DFT results

At the LDA level, MnAuCu in I4mm shows an average DOS within approximately ±0.2 eV of the Fermi level of 0.335 states/eV per atom, an avg. Fermi velocity vF of 6.709 10⁵ m/s, a spin polarisation of the electronic states near the Fermi level of -4.65 % and a largest local spin magnetic moment μ_spin of 3.428 Bohr magnetons.
According to r²SCAN+SOC, In5N2PAs2 in R3m (+0.8% biaxial strain in the (0001) plane) has an average DOS within approximately ±0.2 eV of the Fermi level of 0.075 states/eV per atom.
According to HSE06, V2CuRuNi2Ga2 in C222, No. 21 has an average DOS within approximately ±0.2 eV of the Fermi level of 0.444 states/eV per atom.
According to SCAN+rVV10, V3W5 in P4/mmm, No. 123 (keeping the Ta3W5 lattice) has an average DOS within approximately ±0.2 eV of the Fermi level of 0.583 states/eV per atom.
According to r²SCAN+SOC, the LaPt4CuGa2(11-20) surface in R-3m, No. 166 (thickness t = 4.2 Å) (remark: doubtful) has an average DOS within approximately ±0.2 eV of the Fermi level of 0.503 states/eV per atom.
According to PBEsol, YZn2Al in R-3m has an average DOS within approximately ±0.2 eV of the Fermi level of 0.517 states/eV per atom, an avg. Fermi velocity vF of 6.070 10⁵ m/s, a Hill-averaged shear modulus GH of 41.07 GPa, a Young's modulus E in the Hill approximation of 104.5 GPa, an elastic constant C11 of 160.3 GPa and an elastic constant C12 of 45.85 GPa.
At the r2SCAN level, the SrAg5Se4(100) surface in Immm, No. 71 (thickness t = 4.2 Å) shows an average DOS within approximately ±0.2 eV of the Fermi level of 0.512 states/eV per atom.
At the WC level, Mg2Sc2Li in I4/mmm, No. 139 shows an average DOS within approximately ±0.2 eV of the Fermi level of 1.041 states/eV per atom.
At the BLYP level, a (101) film of Ca3La4 (about 11 Å thick ({771} on the underlying cubic axes), with Sr for the outermost Ca) shows an average DOS within approximately ±0.2 eV of the Fermi level of 1.396 states/eV per atom.
According to MN15-L, Ca3MgO in Pm-3m, No. 221 has an average DOS within approximately ±0.2 eV of the Fermi level of 0.490 states/eV per atom.
According to SCAN, HfAlC2 in P4/mmm, No. 123 (under uniaxial strain of -2.4% in the [001] direction) has an average DOS within approximately ±0.2 eV of the Fermi level of 0.561 states/eV per atom, an avg. Fermi velocity vF of 4.769 10⁵ m/s, a strain energy of 6.443 meV per atom and a tension-positive uniaxial stress of -7.814 GPa.
At the r2SCAN level, NiIn4Ag in P4/mmm (+1.5% biaxial strain in the (001) plane) shows an average DOS within approximately ±0.2 eV of the Fermi level of 0.396 states/eV per atom.